Al3BC3 (R-3m), random alloy
functional: r2SCAN meta-GGA
remark: The cell didn't keep the structure that is given, since its atoms lie 0.30 Å (rms) from their sites, so its values are those of a distorted form
avg. interatomic distance for bonded Al–C pairs: 1.96 Å
avg. interatomic distance for bonded B–C pairs: 1.65 Å